DFT results

r²SCAN+D3(BJ)-ATM gives tetragonal Al2MgSe4 (I-42m, tetragonal) a lowest optical phonon at the zone centre (negative if imaginary) of 93.73 cm⁻¹, a mean electronic relative permittivity of 4.997, a long-wavelength refractive index (mean over directions) of 2.236 and a birefringence (extraordinary less ordinary index) of -0.074. MACE-MPA-0 (machine-learned potential) predicts that orthorhombic Lu2S2Te (Immm, orthorhombic) has a lowest optical phonon at the zone centre (negative if imaginary) of 17.14 cm⁻¹. HISS gives LiYSSe (R3m) a lowest optical phonon at the zone centre (negative if imaginary) of 133.3 cm⁻¹. r²SCAN predicts that tetragonal GeSe2 (I-42d, tetragonal) ((110) in-plane biaxial strain of +3%) has a lowest optical phonon at the zone centre (negative if imaginary) of 52.64 cm⁻¹, a mean electronic relative permittivity of 6.411 and a long-wavelength refractive index (mean over directions) of 2.532. As measured, unstrained GeSe2 (phase not stated) has a refractive index of 2.65 (at 589 nm, least principal value). GGA-PBEsol gives orthorhombic La2PtSi3 (Imm2, orthorhombic) a lowest optical phonon at the zone centre (negative if imaginary) of 79.76 cm⁻¹. GGA-PBEsol predicts that monoclinic CuNbO3 (C2/m, monoclinic) ((001) in-plane biaxial strain of +2.4%) has a lowest optical phonon at the zone centre (negative if imaginary) of 35.11 cm⁻¹. r²SCAN predicts that SrCd2O3 (P-3m1) has a lowest optical phonon at the zone centre (negative if imaginary) of 89.91 cm⁻¹, a mean lattice thermal conductivity at 300 K of 5.570 W/(m K), a lattice thermal conductivity across the c axis at 300 K of 5.598 W/(m K), a lattice thermal conductivity along the c axis at 300 K of 5.513 W/(m K) and a mean lattice thermal conductivity at 300 K with a single isotope of each element of 5.618 W/(m K). HSE06+D3 gives trigonal CdI6Pb2 (P-31m, trigonal) ((0001) in-plane biaxial strain of -1.5%) a lowest optical phonon at the zone centre (negative if imaginary) of 16.98 cm⁻¹. r²SCAN+D3(BJ) predicts that trigonal ordered SnS0.5Se0.5Te (P3m1, trigonal) ((0001) in-plane biaxial strain of +1%) has a lowest optical phonon at the zone centre (negative if imaginary) of 25.05 cm⁻¹. r²SCAN gives tetragonal BaF5Y (P4/mmm, tetragonal) ((001) in-plane biaxial strain of -1.5%) a lowest optical phonon at the zone centre (negative if imaginary) of 94.63 cm⁻¹, a mean electronic relative permittivity of 2.559, a long-wavelength refractive index (mean over directions) of 1.600 and a birefringence (extraordinary less ordinary index) of -0.022. GAM gives cubic CMgTi3 (Pm-3m, cubic) (in the unit cell of Ti3AlC) a lowest optical phonon at the zone centre (negative if imaginary) of 146.4 cm⁻¹. PET-MAD-S 1.6+D3(BJ) (machine-learned potential) predicts that rhombohedral Se (R-3, rhombohedral) (under 4 GPa) has a lowest optical phonon at the zone centre (negative if imaginary) of 86.45 cm⁻¹. r²SCAN predicts that trigonal GaIO6Si (P312, trigonal) has a lowest optical phonon at the zone centre (negative if imaginary) of -131.3 cm⁻¹, a mean electronic relative permittivity of 6.221, a long-wavelength refractive index (mean over directions) of 2.494 and a birefringence (extraordinary less ordinary index) of -0.217. HSE gives orthorhombic C2NbTi (Pmmn, orthorhombic) a lowest optical phonon at the zone centre (negative if imaginary) of 169.1 cm⁻¹. N12 predicts that cubic Ga2Ir (Fm-3m, cubic) has a lowest optical phonon at the zone centre (negative if imaginary) of 173.2 cm⁻¹. GGA-PBEsol predicts that tetragonal Ga7NP6 (I-4m2, tetragonal) has a lowest optical phonon at the zone centre (negative if imaginary) of 60.50 cm⁻¹.